Computed values

Task: estimate the AMSET without the carriers' screening of phonons (r2SCAN's bands fitted to HSE06's, with spin-orbit coupling) result for tetragonal ZnPbP8 in P4/nmm (temperature: 600, bands: hse06, carriers: holes, doping: 19).
Answer: relative contribution of polar optical phonons to hole scattering in the pure crystal at 600 K 88 %, intrinsic hole–polar-phonon scattering rate at 600 K 88.2 per ps, AMSET electrical conductivity at 600 K for a hole concentration of 10¹⁹ cm⁻³ 57 S/cm and S (AMSET, p = 10¹⁹ cm⁻³, T = 600 K) 410 μV/K

Q: What does AMSET without the carriers' screening of phonons (r2SCAN's bands fitted to HSE06's, with spin-orbit coupling) give for ilmenite NaBiO3?
A: The relative contribution of polar optical phonons to hole scattering in the pure crystal at 600 K is 88 %, the AMSET peak σS² along the most favorable axis divided by σS² along the least favorable axis at equal p-type doping and 600 K is 2.7, the AMSET best-axis power factor S²σ at optimal hole doping at 600 K is 1.6 μW/(cm K²), the AMSET electrical conductivity at 600 K for a hole concentration of 10¹⁹ cm⁻³ is 0.00 S/cm and the AMSET carrier mobility at a p-type doping level of 10¹⁹ cm⁻³ and T = 600 K is 0.0 cm²/(V s).